Computed values

| Compound | Symmetry | Case | Method | Remark | Result | experiment |
|---|---|---|---|---|---|---|
| LaSc3Fe | Pm-3m | - | r2SCAN meta-GGA | - | unscreened Drude plasma energy 2.86 eV; ħω of the lowest plasmon 12.19 eV; fraction of incident sunlight absorbed by an opaque specimen 44 %; luminous transmittance of a 10 nm thick film 19 %; mean imaginary part of the interband dielectric function from 800 to 2500 nm 25 | - |
| SrCaMnF₆ | P312 | - | r²SCAN+U | - | pressure derivative of the band gap -15.6 meV/GPa; computed V(dE_g/dV) 0.93 eV; computed hydrostatic deformation potential of the lowest direct gap (dE/d ln V) 0.46 eV; d ln μ/d ln V of the magnetic moment μ 0.00; bulk modulus of elasticity 59.6 GPa | - |
| AgCd2InS4 | Cm | - | r²SCAN+rVV10 and r²SCAN | signs depend on the cell's orientation | d31 10.2 pC/N; d32 -1.4 pC/N; d33 -8.2 pC/N; d35 -0.6 pC/N | - |
| Fe2C | P-31m | - | r2SCAN meta-GGA | - | mean imaginary part of the interband dielectric function from 800 to 2500 nm 37 | - |
| Hf₄SnSi | P4/mcc | - | r2SCAN meta-GGA | - | number of electrons in occupied 3p states per Si atom 3.0; normalized first moment of the occupied Si 3p projected density of states about E_F -3.34 eV | - |
| Y₆P₂Se₃S | C2/m | - | r2SCAN meta-GGA | - | C_abs/V of a small sphere in water (400–700 nm) 24 μm²/μm³; C_abs/V of a small sphere in water (700–1350 nm) 15 μm²/μm³ | - |
| Cs₂AgRhCl₆ | Fm3̄m | - | PET-MAD-S 1.6 (machine-learned potential) | - | frequency of the lowest Γ-point optical mode (negative values denote imaginary frequencies) 58.80 1/cm | - |
| Fr2RbLaF6 | Fm-3m | - | r²SCAN shifted to the HSE06 gap | - | refractive index in the long-wavelength limit 1.50; ε_∞ 2.25; 589 nm refractive index 1.51; V-number 79; direct optical absorption onset E_onset at 1 μm⁻¹ 8.00 eV; computed absorption threshold measured from the band-gap energy 0.59 eV | - |
| P4/nmm ZrSiSe(001) on Fddd Sc2S3(001) | - | - | r²SCAN+rVV10 with HSE06 band edges | this method failed a lab check: a barrier's change between two metals on one substrate | n-type barrier height 0.94 eV; p-type barrier height 0.99 eV | - |
| InGaAl₂N₄ | Cm | - | DD-r²SCANH | - | computed band gap E_g 3.53 eV | - |
| CoMnVS4 | Cm | spins parallel | MS-PBEl | - | net magnetic moment μ 0.12 Bohr magnetons per atom | - |
| C₇H₄F₂O₂ | P2₁/c | - | r²SCAN+rVV10 | - | conduction-band effective mass 3.40 m_0 | - |
| C₁₂H₉ClN₄O₆ | P2₁ | - | r²SCAN+rVV10 | - | ΔE(VB1–VB2) 0.00 eV | - |
| Ga3AlP4 | P-43m | Mg on Ga's site, in the growth that favours it most | r²SCAN with HSE06 band edges | - | formation energy (charge 0, Fermi level at VBM) 1.57 eV; formation energy (charge -1, Fermi level at VBM) 1.65 eV | - |
| ZrRuTe | F4̄3m | start: r²SCAN | G0W0@r²SCAN | - | minimum direct G0W0 band gap (r2SCAN starting point) 1.57 eV; difference between the direct and fundamental band gaps (G0W0 from r2SCAN) 0.18 eV | - |
| BeCdSeTe | P3m1 | - | DFT (PBEsol) | - | atomic volume 25.0 Å³ per atom | - |
| ordered zinc-blende InGaAs₂ | - | migration of the lanthanum interstitial, q = +3 | RPA+ on HSE06's orbitals | The program warned of gap_may_close | activation energy for migration in the (0 0 1) plane 0.78 eV | - |
| CaSbS₂Br | C2/m | - | r²SCAN+D3(BJ) | - | formation energy from the elements -1.44 eV/atom | - |
| Ba₂Ag₂SbP | P6̄m2 | T = 300 K | r²SCAN+rVV10 | These force constants put the top of the spectrum at 240 cm⁻¹, where frozen waves give 228, so the fit is doubtful | upper cut-off frequency enclosing 50% of the integrated spectral thermal conductivity κ(ω) 46 1/cm; upper cut-off frequency enclosing 90% of the integrated spectral thermal conductivity κ(ω) 94 1/cm | - |
| AgPbH2Cl8 | P-1 | - | r²SCAN+rVV10 | - | energy above the hull (EAH) 46 meV/atom; cohesion energy 2.50 eV/atom; crystal density 3.45 g/cm³; ΔE_f with SOC -0.691 eV/atom | - |
| SrAg₂SnF₈ | P2/m | - | r2SCAN meta-GGA | - | conduction-band effective mass 0.56 m_0 | - |
| Na₂Te₂O₅ | C2/c | - | r2SCAN meta-GGA | - | energy above the hull (EAH) 0.0 meV/atom; cohesion energy 3.77 eV/atom; crystal density 4.63 g/cm³; ΔE_f with SOC -1.437 eV/atom | Na2Te2O5 (amorphous): density = 4.2 g/cm³ |
| LaNi₄Si | Cmmm | - | r2SCAN meta-GGA | - | vibrational Helmholtz free energy at 50 K 34 meV/atom; vibrational Helmholtz free energy at 100 K 31 meV/atom; vibrational Helmholtz free energy at 200 K 14 meV/atom; vibrational Helmholtz free energy at 298 K -14 meV/atom; vibrational Helmholtz free energy at 600 K -141 meV/atom; vibrational Helmholtz free energy at 1000 K -368 meV/atom | - |
| Zr6NbZn5 | Immm | - | r2SCAN meta-GGA | - | CIELAB lightness L* 79; CIELAB a* (+ red, − green) 0.00; CIELAB yellow-blue coordinate b* 0.00; chroma C* 1 | - |